First-principles data

BeSe (110)/Gd2O3 (110) by r2SCAN+rVV10 with HSE06 band edges (remark: 4f levels left out) => barrier height for holes going from the film to the substrate 2.18 eV, barrier height for electrons going from the substrate to the film 0.12 eV
CdSiAs2 (101)/ZnSnP2 (101), lattice match 2 by r2SCAN+rVV10 (remark: not checked against measurements) => barrier height for holes going from the film to the substrate 0.12 eV, barrier height for electrons going from the substrate to the film -0.06 eV
P-3m1 Rb2PtC2(10-10) on P-31m CaSb2O6(10-12) by r2SCAN+rVV10 with HSE06 band edges => barrier height for holes going from the film to the substrate 3.35 eV, barrier height for electrons going from the substrate to the film 0.03 eV
GaAs (100)/RbF (100) by r2SCAN+rVV10 with HSE06 band edges => barrier height for holes going from the film to the substrate 5.13 eV, barrier height for electrons going from the substrate to the film -1.30 eV